Simulation summary

Be2Si2As3P in C2 / DFT-r2SCAN / 300 K volume 18.50 Å^3/atom / density ρ at T = 300 K 3.70 g cm⁻³ / static bulk modulus 88 GPa / incompressibility at 0 K 86 GPa / incompressibility at 300 K 85 GPa / heat capacity at constant pressure (T = 300 K) 160.8 J/(mol K)
Ti₂HfC₂ in #71 / PBEsol+DMFT / electronic specific heat coefficient C_el/T 6.680 mJ/(mol K²)
AlCu₂BS₄ in #82 / a learned potential, quasi-harmonic to first order, at constant pressure, without any electrons' part, on a structure that the potential relaxed and DFT didn't / MLIP-predicted specific heat at constant pressure at 300 K 164.8 J/(mol K)
Ca2RuZn6 in P-3m1 / DFT-r2SCAN / energy above the convex hull 43 meV atom⁻¹ / atomisation energy per atom 2.36 eV atom⁻¹ / total DOS at the Fermi energy 0.38 per eV per atom / Sommerfeld parameter γ from the bare DOS at E_F 8.01 mJ/(mol K²) / calculated density 5.91 g cm⁻³
Ga₂NiMgBa in #123 / DFT-r2SCAN / energy above the convex hull 128 meV atom⁻¹ / atomisation energy per atom 3.12 eV atom⁻¹ / total DOS at the Fermi energy 0.35 per eV per atom / Sommerfeld parameter γ from the bare DOS at E_F 4.20 mJ/(mol K²) / calculated density 5.47 g cm⁻³
InFe₂Ti in #123, (110)-oriented surface, film thickness 4.2 Å / PBEsol+DMFT / electronic specific heat coefficient C_el/T 53.44 mJ/(mol K²)
Pt₂B in #14 / DFT-r2SCAN / energy above the convex hull 30 meV atom⁻¹ / atomisation energy per atom 6.11 eV atom⁻¹ / total DOS at the Fermi energy 0.26 per eV per atom / Sommerfeld parameter γ from the bare DOS at E_F 1.86 mJ/(mol K²) / calculated density 17.13 g cm⁻³ / E_form (SOC) -0.223 eV atom⁻¹
RbCdN₃O₆ in #146 / DFT-r2SCAN / heat capacity at 50 K and constant volume 72 J/(mol K) / heat capacity at 100 K and constant volume 132 J/(mol K) / heat capacity at 200 K and constant volume 176 J/(mol K) / heat capacity at 298 K and constant volume 197 J/(mol K) / heat capacity at 600 K and constant volume 236 J/(mol K) / heat capacity at 1000 K and constant volume 257 J/(mol K)